{"compound": "As₂BaIn₂", "space_group": "P6₃/mmc, hexagonal", "method": "r2SCAN+rVV10", "average Bader charge of Ba [e]": 1.30, "average Bader charge of In [e]": 0.56, "average Bader charge of As [e]": -1.21}
{"compound": "GdO₆Pb₂Sb", "space_group": "C2/m, monoclinic", "method": "r2SCAN", "average Bader charge of Pb [e]": 1.38, "average Bader charge of Gd [e]": 2.17, "average Bader charge of Sb [e]": 3.05, "average Bader charge of O [e]": -1.33}
{"compound": "Ag₄Ca₅Sn", "space_group": "P4/mmm, tetragonal", "method": "r2SCAN", "average Bader charge of Ca [e]": 1.34, "average Bader charge of Ag [e]": -1.32, "average Bader charge of Sn [e]": -1.41}
{"compound": "CdI2-type I₂V", "method": "r2SCAN+U+rVV10", "average Bader charge of V [e]": 1.22, "average Bader charge of I [e]": -0.61}
{"compound": "IrSe₂Ti₆", "space_group": "P-62m, hexagonal", "method": "r2SCAN", "average Bader charge of Ti [e]": 1.04, "average Bader charge of Ir [e]": -2.77, "average Bader charge of Se [e]": -1.73}
{"compound": "BaO₈P₂Zr", "space_group": "P-3, trigonal", "method": "r2SCAN", "average Bader charge of Ba [e]": 1.72, "average Bader charge of Zr [e]": 2.81, "average Bader charge of P [e]": 3.89, "average Bader charge of O [e]": -1.54}
{"compound": "CaRh₂Sb₂", "space_group": "C2/m, monoclinic", "method": "r2SCAN", "average Bader charge of Ca [e]": 1.46, "average Bader charge of Rh [e]": -0.75, "average Bader charge of Sb [e]": 0.03}
{"compound": "palmierite-type Ba₃Nb₂O₈", "method": "r2SCAN", "average Bader charge of Ba [e]": 1.63, "average Bader charge of Nb [e]": 2.63, "average Bader charge of O [e]": -1.27}
{"compound": "Mo2Fe5AlB2", "space_group": "P4/mbm", "method": "r2SCAN", "average Bader charge of Mo [e]": 0.71, "average Bader charge of Fe [e]": -0.41, "average Bader charge of Al [e]": 1.89, "average Bader charge of B [e]": -0.63}
{"compound": "AmLiO₃Rb", "space_group": "Cmcm, orthorhombic", "method": "r2SCAN", "average Bader charge of Rb [e]": 0.84, "average Bader charge of Li [e]": 0.87, "average Bader charge of Am [e]": 2.20, "average Bader charge of O [e]": -1.30}
{"compound": "AlNb₂Pt", "space_group": "P4/mmm, tetragonal", "method": "r2SCAN", "average Bader charge of Nb [e]": 0.65, "average Bader charge of Pt [e]": -2.33, "average Bader charge of Al [e]": 1.03}
{"compound": "Ca2MgGe2", "space_group": "P4/mbm", "method": "r2SCAN", "average Bader charge of Ca [e]": 1.34, "average Bader charge of Mg [e]": 1.15, "average Bader charge of Ge [e]": -1.91}
{"compound": "Mg₁₄VZn", "space_group": "P-6m2, hexagonal", "method": "r2SCAN", "average Bader charge of V [e]": -4.54, "average Bader charge of Zn [e]": -2.42}
{"compound": "Y5CuBi3", "space_group": "P-62m", "method": "r2SCAN+rVV10", "average Bader charge of Y [e]": 1.39, "average Bader charge of Cu [e]": -1.34, "average Bader charge of Bi [e]": -1.87}
{"compound": "Ag₂AlAuF₆", "space_group": "C2/m, monoclinic", "method": "r2SCAN", "average Bader charge of Ag [e]": 0.75, "average Bader charge of Au [e]": 0.62, "average Bader charge of Al [e]": 2.64, "average Bader charge of F [e]": -0.79}
{"compound": "Ta3InB2", "space_group": "P63/mmc", "method": "r2SCAN", "average Bader charge of Ta [e]": 1.34, "average Bader charge of In [e]": -0.54, "average Bader charge of B [e]": -1.74}